Computed values

With PBEsol, we obtain for C₄Ti₃Zr₃ [C2] a conventional cell volume (20 atoms) of 268.6 Å³.

Calculations on CdZnTe2 [R3m] with PBEsol yield a conventional cell volume (hexagonal axes) of 743.2 Å³ and a number of atoms in the cell of 24.

With SevenNet-0 (machine-learned potential), we obtain for CeCoSb₂ [P4/nmm] a conventional cell volume (Z = 2) of 182.8 Å³.

Calculations on LaPd2Sb2 [P4/nmm] with PET-OMAD-S (machine-learned potential) yield a conventional cell volume of 222.7 Å³, a number of atoms in the cell of 10 and a volume per atom of 22.27 Å³.

Calculations on Ir₂SiY₅ [I4/mcm] with r2SCAN yield a conventional cell volume of 768.0 Å³ and a number of formula units Z of 4.

With r²SCAN+U, we obtain for F₃Li₂MnO₄Sr₂ [P4̄2₁m] a conventional cell volume of 321.6 Å³, a number of atoms in the cell of 24 and a volume per atom of 13.40 Å³.

With PET-OMat-S (machine-learned potential), we obtain for AlGa₃InP₅ [R3m] a conventional cell volume (hexagonal axes) of 657.9 Å³ and a number of atoms in the cell of 30.

Calculations on F₆Rb₂Zn [Fm3̄m] with r2SCAN yield a conventional cell volume of 597.5 Å³, a number of formula units Z of 4 and a volume per atom of 16.60 Å³.

With HSEsol, we obtain for CaGeO3 perovskite [Pnma] a conventional cell volume (20 atoms) of 201.6 Å³.

With PBEsol, we obtain for Co₂P₂Ti [P3̄m1] a conventional cell volume (Z = 1) of 63.08 Å³ and a volume per atom of 12.62 Å³.

Calculations on carbon diselenide [Pnma] with LDA yield a conventional cell volume (Z = 4) of 300.4 Å³.

Calculations on Cd₃O₄Zn [Pmmm] with HSEsol yield a conventional cell volume of 94.97 Å³, a number of formula units Z of 1 and a volume per atom of 11.87 Å³.

With r²SCAN+rVV10, we obtain for AsFe₄P₃Ra₂ [Amm2] a conventional cell volume of 373.7 Å³ and a number of formula units Z of 2.

With PBE, we obtain for As₂In₃Sb [Imm2] a conventional cell volume (12 atoms) of 385.0 Å³.

With rVV10, we obtain for BCuO₂ [C2/c] a conventional cell volume (16 atoms) of 177.8 Å³.

Calculations on Sn4GaS8 [F-43m] with PET-OMat-S (machine-learned potential) yield a conventional cell volume (Z = 4) of 1281 Å³.

Calculations on Ga₃Pt₂Sc₃ [P6̄2m] with PBEsol yield a conventional cell volume of 142.6 Å³ and a number of atoms in the cell of 8.

With vdW-DF2, we obtain for zinc-blende gallium(III) nitride [F4̄3m] a conventional cell volume of 99.76 Å³ and a number of formula units Z of 4.

With r2SCAN, we obtain for Au3TaSe2S2 [Cmm2] a conventional cell volume of 431.8 Å³ and a number of formula units Z of 2.

Calculations on Ag₃O₄S [P3̄] with r²SCAN+D4 yield a conventional cell volume (16 atoms) of 223.2 Å³.

With r²SCAN+rVV10, we obtain for C₂H₁₀As₂N₂O₄ [C2/c] a conventional cell volume (80 atoms) of 771.2 Å³.

Calculations on Sc5GaN6 [P2/m] with SevenNet-l3i5+D3(BJ) (machine-learned potential) yield a conventional cell volume (12 atoms) of 131.9 Å³.

With rev-vdW-DF2, we obtain for CdI2-type FeBr2 [P-3m1] a conventional cell volume of 72.83 Å³ and a number of formula units Z of 1.

Calculations on Ag₂Cs₂Se₄Zr [C2] with r2SCAN yield a conventional cell volume (Z = 4) of 1174 Å³.